{"compound": "Ba3Zn2Sb4", "space_group": "C2/m", "method": "r2SCAN+rVV10", "average partial charge on barium by Bader partitioning [e]": 1.26, "average partial charge on zinc by Bader partitioning [e]": 0.18, "average partial charge on antimony by Bader partitioning [e]": -1.04}